Simulation summary

Task: estimate the r2SCAN+rVV10 result for Hg8Cd7RhTe8Se8 (space group P1).
Answer: volume of the conventional unit cell 996.2 Å³ and number of atoms in the cell 32

Task: estimate the r²SCAN result for LiErTa (space group P6_3/mmc) (remark: doubtful).
Answer: volume of the conventional unit cell (6 atoms) 123.4 Å³